Simulation summary

## GaWMoO6 [Pc]
r2SCAN+U results
nearest neighbours (W–O): 1.90 Å
nearest neighbours (Ga–O): 1.94 Å
nearest neighbours (Mo–O): 1.99 Å

## Im-3m W(111)/P63mc ZnS(0001)A [4H polytype]
r2SCAN+rVV10 results
shortest distance across: 2.40 Å
interface dipole: -0.574 eV

## CoIn3 [P42/mnm]
r2SCAN with the coupling to phonons results
Sommerfeld coefficient γ in r2SCAN, with any correction for spin-orbit coupling: 2.50 mJ/(mol K²)

## ClLaTe [Pnma]
r2SCAN+rVV10 results
field gradient Vzz (La): 2.69 ×10²¹ V/m²
field gradient's asymmetry (La): 0.15
quadrupole coupling size (La): 13.4 MHz
highest NQR line (La): 2.86 MHz
field gradient Vzz (Te): -8.15 ×10²¹ V/m²
field gradient's asymmetry (Te): 0.16

## Te3Ti [P21/m]
rev-vdW-DF2 results
energy of formation: -0.51 eV/atom

## CaCo2Si4Y [Amm2]
r²SCAN results
states at the Fermi level per eV per atom of its element (Ca 3d): 0.35
states at the Fermi level per eV per atom of its element (Y 4d): 0.56
states at the Fermi level per eV per atom of its element (Co 3d): 0.82
states at the Fermi level per eV per atom of its element (Si 3p): 0.28

## amorphous Al–Hf–O (25 at.% Al, 12.5 at.% Hf and 62.5 at.% O), Co-for-Hf substitution (Co_Hf)
HSE06 results
remark: this method failed its lab check; a learned potential made the glass
standard deviation over sites of the transition level above valence band (0/-1): 0.25 eV
standard deviation over sites of the transition level above valence band (-1/-2): 0.27 eV

## FeMnRhSi [F-43m]
r²SCAN results
volume: 12.2 Å³/atom

## O5SbTa [Cc]
r²SCAN results
electron self-trapping energy: 0.08 eV
depth of the self-trapped electron's level: 1.11 eV

## AuFe2Nb3 [P4/mmm]
HSE06 results
calculated band gap: 0.00 eV

## Co7Ti6 [R-3m]
r²SCAN results
mean Bader basin volume (Ti): 11.7 Å³
mean Bader basin volume (Co): 14.3 Å³

## NaLi3Zn4F12 [Im-3]
r²SCAN results
distance to the next valence band: 0.00 eV

## Bi2O6W [C2/m], neutral O vacancy (V_O), O-rich conditions
r²SCAN results
defect formation energy: 3.80 eV

## Fd-3m LaNi2(111)/P63/mmc Ti3Al(0001)
r2SCAN+rVV10 results
work of separation: 2.86 J/m²
shortest distance across: 2.63 Å
contact potential: -0.963 eV

## HfO6SnZr [P21/c]
r2SCAN+rVV10 results
energy above competing phases: 22 meV/atom

## H2LiNaS2 [C2]
r²SCAN results
volume: 18.3 Å³/atom